PbCdTe2 (space group R-3m)
functional: PET-MAD-S 1.6 (machine-learned potential)
unit cell volume (hexagonal axes): 377.4 Å³
number of atoms in the cell: 12
volume per atom: 31.45 Å³

Na2BrI (space group Imma, no. 74)
functional: DFT (r2SCAN)
cell volume V: 965.5 Å³
number of formula units Z: 8
volume per atom: 30.17 Å³

BaPtC2 (space group P4/mmm)
functional: DFT (r2SCAN)
unit cell volume (Z = 1): 90.24 Å³

WNbO4 (space group Pmmm, no. 47)
functional: DFT-PBE
cell volume (12 atoms): 139.7 Å³
volume per atom: 11.64 Å³

Hg2InTaO6 (space group R-3, no. 148)
functional: DFT (r2SCAN)
cell volume V (hexagonal axes, Z = 3): 384.3 Å³

AgCuCoSn (space group Pmm2)
functional: PET-OMat-S (machine-learned potential)
volume of the unit cell (8 atoms): 123.2 Å³
volume per atom: 15.41 Å³

copper scandium oxide (space group P4/mmm, no. 123)
functional: PBE+D3(BJ)
conventional cell volume: 41.66 Å³
number of formula units Z: 1

CSi9 (space group I-4, no. 82)
functional: DFT (r2SCAN)
unit-cell volume (20 atoms): 352.9 Å³

ZrSnS4 (space group P3m1, no. 156)
functional: PET-OMat-S+D3(BJ) (machine-learned potential)
conventional cell volume: 134.2 Å³
number of atoms in the cell: 6

In4Ga2AlAsSb6 (space group Cm, no. 8)
functional: DFT-PBEsol
unit cell volume (28 atoms): 867.7 Å³
volume per atom: 30.99 Å³

BeZn2SeTe2 (space group Imm2, no. 44)
functional: r2SCAN-L
volume of the conventional unit cell (12 atoms): 294.0 Å³

SnGe5Se5Te (space group P3m1, no. 156)
functional: DFT-PBEsol
conventional cell volume: 279.0 Å³
number of atoms in the cell: 12

Na2CaMnAl2(PO4)2(OH)2F4 (space group P-1)
functional: r2SCAN+U
unit cell volume (24 atoms): 250.1 Å³
volume per atom: 10.42 Å³

Sr3PBr3 (space group Pm-3m, no. 221)
functional: PBEsol+D3(BJ)-ATM
unit-cell volume: 221.3 Å³
number of formula units Z: 1

Sm2Rh15 (space group R-3m)
functional: DFT-PBE
volume of the conventional unit cell (hexagonal axes, Z = 3): 819.1 Å³

La2AuZnGe2 (space group P-6m2, no. 187)
functional: SOGGA
unit cell volume (6 atoms): 135.8 Å³

WSi5C6 (space group P3m1, no. 156)
functional: r2SCAN+SOC
unit-cell volume (Z = 1): 129.1 Å³

Li2CuTaO4 (space group P2/c, no. 13)
functional: DFT (r2SCAN)
cell volume: 337.6 Å³
number of atoms in the cell: 32

Rh3Cu6InSn2 (space group C2/m)
functional: HISS
unit-cell volume (24 atoms): 342.6 Å³

TlAlO2 (space group R-3c, no. 167)
functional: DFT (r2SCAN)
unit cell volume (hexagonal axes): 713.3 Å³
number of atoms in the cell: 48

octachloronaphthalene (space group P21/c, no. 14)
functional: r2SCAN+D4
unit cell volume (Z = 2): 654.2 Å³

ordered Hf0.5Ti1.5N (space group Amm2, no. 38)
functional: DFT (r2SCAN)
unit-cell volume (12 atoms): 156.6 Å³
volume per atom: 13.05 Å³

TiWTa2 (space group C2/c)
functional: DFT-PBEsol
volume of the unit cell: 267.3 Å³
number of formula units Z: 4
volume per atom: 16.71 Å³

CaAg3Ti4O12 (space group Im-3)
functional: DFT (r2SCAN)
volume of the conventional unit cell (40 atoms): 435.6 Å³
volume per atom: 10.89 Å³

Pb6C5Ge (space group P31m, no. 157)
functional: MACE-MPA-0 (machine-learned potential)
conventional cell volume: 249.3 Å³
number of formula units Z: 1
volume per atom: 20.78 Å³

Ti2ZrC3 (space group Immm, no. 71)
functional: DFT (LDA)
cell volume V (Z = 2): 128.5 Å³

Zr4CdAlC2 (space group P-6m2)
functional: DFT-PBE
cell volume V: 143.8 Å³
number of formula units Z: 1

Co4PtNi (space group P-6m2, no. 187)
functional: PET-OMat-S (machine-learned potential)
cell volume: 71.41 Å³
number of formula units Z: 1

AsBi3P2 (space group Cm, no. 8)
functional: DFT (LDA)
unit-cell volume (Z = 2): 320.3 Å³
volume per atom: 26.69 Å³

K5TlMo4O16 (space group P2/m, no. 10)
functional: DFT (r2SCAN)
conventional cell volume: 425.1 Å³
number of atoms in the cell: 26
volume per atom: 16.35 Å³

Pb3SSe2 (space group P21/m, no. 11)
functional: DFT-PBEsol
unit cell volume: 328.4 Å³
number of formula units Z: 2

WP12O24 (space group C2/m, no. 12)
functional: DFT (r2SCAN)
conventional cell volume: 939.1 Å³
number of formula units Z: 2
volume per atom: 12.69 Å³